Computed values

With r2SCAN+U, we obtain for cubic YCu3Co4O12 in #204 a rms displacement along one axis at 0 K (Y) of 0.034 Å, a rms displacement along one axis at 0 K (Cu) of 0.034 Å, a rms displacement along one axis at 0 K (Co) of 0.032 Å and a rms displacement along one axis at 0 K (O) of 0.050 Å.
With DFT-r2SCAN, we obtain for tetragonal NiIrSn4 in #123 an elastic constant (C11) of 164 GPa, an elastic constant (C12) of 88.0 GPa, an elastic constant (C13) of 79.2 GPa, an elastic constant (C33) of 178 GPa, an elastic constant (C44) of 42.3 GPa and an elastic constant (C66) of 46.3 GPa.
With r2SCAN+rVV10, we obtain for Tl2BiAuBr6 in P1 a nearest neighbours (Au–Br) of 2.42 Å, a nearest neighbours (Bi–Br) of 2.75 Å, a nearest neighbours (Tl–Au) of 3.18 Å and a nearest neighbours (Tl–Br) of 3.21 Å.
With DFT-HSE06, we obtain for monoclinic RaSrP6 in #8 a calculated band gap of 0.60 eV.
With DFT-r2SCAN, we obtain for tetragonal YRhIrGe2 in #119 a bulk modulus of 156 GPa.
With DFT-r2SCAN, we obtain for a cubic Ba4Re6O19(2 1 1) slab in #197 a surface energy of 1.01 J/m2.
With r2SCAN+rVV10, we obtain for triclinic SrBi5O9 in #1 an elastic constant (C24) of -0.5 GPa, an elastic constant (C25) of -2.1 GPa, an elastic constant (C26) of -9.2 GPa, an elastic constant (C34) of 0.7 GPa, an elastic constant (C35) of -0.8 GPa and an elastic constant (C36) of -3.9 GPa.
With DFT-r2SCAN, we obtain for hexagonal HfNiP in #194 a reflectance (450 nm) of 42 %, a reflectance (550 nm) of 41 %, a reflectance (633 nm) of 42 % and a reflectance (650 nm) of 42 %.